rev-vdW-DF2 gives monoclinic VPtSe₃Te in Pm, monoclinic a cell volume (Z = 1) of 131.6 Å³. PET-OMat-S (machine-learned potential) gives rock-salt PbSe in Fm-3m a conventional cell volume of 240.3 Å³ and a number of atoms in the cell of 8. PBE+D3(BJ) gives rhombohedral As₂S₃ in R3̄m, rhombohedral a cell volume (hexagonal axes) of 297.0 Å³ and a number of atoms in the cell of 15. PBEsol predicts that monoclinic LiBSe₂ in Cm, monoclinic has a unit cell volume (8 atoms) of 153.5 Å³. PET-OMat-S (machine-learned potential) gives trigonal InAlPSb in P3m1, trigonal a unit cell volume of 111.8 Å³, a number of formula units Z of 1 and a volume per atom of 27.95 Å³. r²SCAN predicts that monoclinic RbCrCl₃ in C2/c, monoclinic has a unit cell volume of 1076 Å³, a number of atoms in the cell of 40 and a volume per atom of 26.91 Å³. r²SCAN gives monoclinic Ti₂PdAu₂ in C2/m, monoclinic a unit cell volume of 328.4 Å³ and a number of formula units Z of 4. PBEsol predicts that tetragonal ZrSi₂Ge in I4/mmm, tetragonal has a cell volume V of 130.1 Å³, a number of formula units Z of 2 and a volume per atom of 16.27 Å³. PBEsol gives cubic Nb₃Ir in Pm3̄n, cubic a cell volume V of 133.3 Å³, a number of formula units Z of 2 and a volume per atom of 16.66 Å³. SevenNet-0 (machine-learned potential) gives tetragonal CaCu₂SiSe₄ in I4̄2m, tetragonal (remark: doubtful: it relaxed to a cell whose proportions differ from the given one's by over 8%) a unit cell volume of 365.6 Å³, a number of formula units Z of 2 and a volume per atom of 22.85 Å³. PBE predicts that U3SnO in Pm-3m has a volume of the unit cell of 103.0 Å³ and a number of formula units Z of 1. HSE06 gives orthorhombic BaMg₂AuAg in Fmm2, orthorhombic a volume of the unit cell (Z = 4) of 528.4 Å³ and a volume per atom of 26.42 Å³. CHGNet 0.3.0 (machine-learned potential) gives triclinic Mn₃V₂O₈ in P1̄, triclinic a cell volume of 179.8 Å³ and a number of atoms in the cell of 13. EAM (force field) predicts that orthorhombic FeCoPt in Imm2, orthorhombic has a unit-cell volume (Z = 2) of 72.64 Å³ and a volume per atom of 12.11 Å³. PBEsol gives cubic Ca₃SnTe₄ in Pm3̄m, cubic a unit-cell volume of 250.9 Å³ and a number of atoms in the cell of 8. r²SCAN gives Co7Pt6 in R-3m a volume of the unit cell (hexagonal axes, Z = 3) of 509.5 Å³. r²SCAN gives tetragonal Ca₂PdCu₃Ga₄ in P4̄m2, tetragonal a cell volume V of 177.0 Å³ and a number of atoms in the cell of 10. PBE predicts that tetragonal W₂MoO₉ in P4/mmm, tetragonal has a conventional cell volume (12 atoms) of 169.0 Å³. r2SCAN+SOC predicts that RuCuAl in P-3m1 has a volume of the conventional unit cell of 76.98 Å³ and a number of formula units Z of 2. r²SCAN gives Sc3O4 in P2/c a unit cell volume (14 atoms) of 170.0 Å³. r²SCAN predicts that orthorhombic La₂ZnO₄ in Cmce, orthorhombic has a cell volume (28 atoms) of 392.8 Å³. PET-OMat-S (machine-learned potential) predicts that rhombohedral CoCu₃Al₂ in R3̄m, rhombohedral has a unit cell volume (hexagonal axes) of 267.5 Å³ and a number of formula units Z of 3. optB86b-vdW gives rhombohedral YAl₁₆Sb₁₅O₄₈ in R3, rhombohedral a unit cell volume (hexagonal axes) of 3336 Å³ and a number of formula units Z of 3. rVV10 predicts that cubic CeB₆ in Pm3̄m, cubic has a conventional cell volume of 70.07 Å³ and a number of atoms in the cell of 7. r²SCAN gives trigonal NaSn₂As₃ in P3̄m1, trigonal a unit cell volume (6 atoms) of 145.4 Å³. MACE-MPA-0 (machine-learned potential) gives LaIrSbO6 in P-31c a conventional cell volume of 255.4 Å³ and a number of atoms in the cell of 18. r²SCAN gives tetragonal NaTbO₂ in I4₁/amd, tetragonal a volume of the conventional unit cell (Z = 4) of 220.2 Å³. r²SCAN predicts that cubic Ti₄Ni₃Rh in Im3̄m, cubic has a cell volume (16 atoms) of 220.0 Å³. SG4 gives rhombohedral TeO₃ in R3̄c, rhombohedral a cell volume V (hexagonal axes, Z = 6) of 280.7 Å³ and a volume per atom of 11.69 Å³. r²SCAN gives TiMnGa2 in I4/mmm a volume of the conventional unit cell (8 atoms) of 119.1 Å³. PBEsol predicts that orthorhombic TiTa₂W₃ in Cmm2, orthorhombic has a volume of the unit cell of 196.2 Å³, a number of atoms in the cell of 12 and a volume per atom of 16.35 Å³. SevenNet-0 (machine-learned potential) predicts that tetragonal ordered Ba₀.₇₅Ca₀.₂₅MgBi₂ in I4mm, tetragonal has a cell volume V of 1105 Å³ and a number of atoms in the cell of 32.